First-principles data

With r2SCAN+rVV10, we obtain for trigonal AmSn₃I₈ [P3m1] a formation enthalpy of -0.8 eV atom⁻¹.